DFT results

Nb3Au (Pm-3n) | revPBE+D3 | total spin moment 0.00 μB per formula unit
Mg2In2Te5 (P-3m1) | r2SCAN+rVV10 | total spin moment 0.00 μB per formula unit
CuInP2Se6 (P31c) | r²SCAN | total spin moment 0.00 μB per formula unit
CaAl2O4 (Fd-3m) | r²SCAN | total spin moment 0.00 μB per formula unit
Cr4VSe8 (P-3m1) | GGA-PBEsol (remark: another spin order may be lower) | total spin moment 11.78 μB per formula unit
Pt4InGe3 (Cmc2_1) | r²SCAN | total spin moment 0.00 μB per formula unit
MgHgCd2S4 (I-42m) | r2SCANh | total spin moment 0.00 μB per formula unit
Sc4Zr3WN8 (R-3m) | GGA-PBEsol | total spin moment 0.00 μB per formula unit
WReTe4 (P-6m2) | DFT-LDA | total spin moment 0.19 μB per formula unit
NaWF6 (C2/m) | r2SCAN+U | total spin moment 1.00 μB per formula unit
LiZr4N5 (I4/m) | r²SCAN | total spin moment 0.00 μB per formula unit
Li6Mn9Rh7O32 (R-3m) | r2SCAN+U (remark: the magnetic order is undecided) | total spin moment 26.00 μB per formula unit
Ag4MnGe2S7 (Cc) | r²SCAN | total spin moment 0.00 μB per formula unit
chalcopyrite MnGeAs2 | r2SCAN+rVV10 | total spin moment 0.00 μB per formula unit
LiCrGe2O6 (P2_1/c) | B3LYP | total spin moment 3.0 μB per formula unit
Ca2AuBi (Fm-3m) | r²SCAN | total spin moment 0.00 μB per formula unit